First-principles data

crystal & symmetry & method & result \\
\hline
Sc$_8$MgHf$_2$ & C2/m & r²SCAN & energy above the convex hull 70 meV/atom; atomization energy per atom 4.18 eV atom⁻¹; DOS at E$_F$ 1.03 per eV per atom; band-structure Sommerfeld coefficient γ$_{band}$ 26.6 mJ/(mol K²); crystal density 4.61 g/cc; ΔE$_f$ with SOC 0.058 eV atom⁻¹ \\
CaLaMg$_2$Ge$_2$ & P-3m1 & r²SCAN & energy above the convex hull 75 meV/atom; atomization energy per atom 3.48 eV atom⁻¹; DOS at E$_F$ 0.33 per eV per atom; band-structure Sommerfeld coefficient γ$_{band}$ 4.68 mJ/(mol K²); crystal density 4.34 g/cc \\
Co12In4C3 & P4/mmm & r²SCAN & energy above the convex hull 129 meV/atom; atomization energy per atom 4.57 eV atom⁻¹; DOS at E$_F$ 0.43 per eV per atom; band-structure Sommerfeld coefficient γ$_{band}$ 19.2 mJ/(mol K²); crystal density 9.05 g/cc \\
SrYRh6B4 & Pmmm & r²SCAN & energy above the convex hull 22 meV/atom; atomization energy per atom 5.96 eV atom⁻¹; DOS at E$_F$ 0.33 per eV per atom; band-structure Sommerfeld coefficient γ$_{band}$ 9.4 mJ/(mol K²); crystal density 8.73 g/cc \\
V$_2$Ru$_3$Zn & P4/mmm & r²SCAN & energy above the convex hull 0.0 meV/atom; atomization energy per atom 5.32 eV atom⁻¹; DOS at E$_F$ 0.56 per eV per atom; band-structure Sommerfeld coefficient γ$_{band}$ 7.98 mJ/(mol K²); crystal density 9.74 g/cc \\
Sc$_6$CSb$_2$ & Fm-3m & r²SCAN & energy above the convex hull 76 meV/atom; atomization energy per atom 4.82 eV atom⁻¹; DOS at E$_F$ 0.52 per eV per atom; band-structure Sommerfeld coefficient γ$_{band}$ 11.07 mJ/(mol K²); crystal density 4.76 g/cc; ΔE$_f$ with SOC -0.719 eV atom⁻¹ \\
NbMo$_{14}$Al & Cmmm & r²SCAN & energy above the convex hull 55 meV/atom; atomization energy per atom 5.59 eV atom⁻¹; DOS at E$_F$ 0.63 per eV per atom; band-structure Sommerfeld coefficient γ$_{band}$ 23.5 mJ/(mol K²); crystal density 9.68 g/cc \\
ZrTa2Ir2Ga2 & R-3m & r²SCAN & energy above the convex hull 79 meV/atom; atomization energy per atom 6.57 eV atom⁻¹; DOS at E$_F$ 0.20 per eV per atom; band-structure Sommerfeld coefficient γ$_{band}$ 3.29 mJ/(mol K²); crystal density 12.75 g/cc; ΔE$_f$ with SOC -0.646 eV atom⁻¹ \\